First-principles data

Task: estimate the r²SCAN result for RaAu$_2$ (P6/mmm, hexagonal).
Answer: calculated density 11.42 g cm⁻³, E$_{coh}$ 3.52 eV/atom and total DOS at the Fermi energy 0.274 per eV per atom

Q: What does PET-MAD-S 1.6 (machine-learned potential) give for MoGeC2 (R3m)?
A: The frequency of the lowest Γ-point optical mode (negative values denote imaginary frequencies) is 128.5 cm⁻¹.

Q: What does r²SCAN give for Ba(N3)I (P21/m)?
A: The cell volume per atom is 23.1 A^3/atom.

Q: What does a test of r2SCAN+U's magnetic order (no splitting calculated) give for NaGeVO$_4$ (Pnma, orthorhombic)?
A: The average altermagnetic splitting ⟨ΔE⟩ from HSE06 is 0.000 eV.